DFT results

[HISS+SOC] Ir2ZnGe [P4/mmm, no. 123]: unit cell volume = 54.53 Å³, number of atoms in the cell = 4, volume per atom = 13.63 Å³